Calculations on tin(100) on top of barium oxide (001) with r²SCAN+rVV10 with HSE06 band edges yield an n-type SBH of 0.94 eV.